{"formula": "CdMg2O3", "sg": "P-3m1, No. 164", "case": "Mg vacancy (V_Mg), growth conditions most conducive to defect formation", "xc": "r²SCAN with HSE06 band edges", "defect formation energy of the +2 charge state for E_F at the valence band edge [eV]": 3.14, "defect formation energy of the -1 charge state for E_F at the valence band edge [eV]": 4.87, "defect formation energy of the -2 charge state for E_F at the valence band edge [eV]": 6.50}
{"formula": "Bi2AlRb2Cs", "sg": "Ibam, No. 72", "xc": "r²SCAN+rVV10", "energy separation between the two highest valence bands [eV]": 0.12}
{"formula": "ZrCrKS4", "sg": "P2/m, No. 10", "xc": "r²SCAN+rVV10", "equilibrium crystal shape (ECS) elongation": 1.14, "flatness of the equilibrium crystal shape": 1.661, "percentage area of the main crystallographic form in the equilibrium habit [%]": 37, "Wulff-averaged surface energy [J/m2]": 0.52, "E_form (5 nm NP) [eV/atom]": -1.427}
{"formula": "CoNbB2", "sg": "Pnma, No. 62", "xc": "r²SCAN", "√⟨u²⟩ per Cartesian component for Nb at 0 K [Å]": 0.031, "√⟨u²⟩ per Cartesian component for Co at 0 K [Å]": 0.036, "√⟨u²⟩ per Cartesian component for B at 0 K [Å]": 0.054}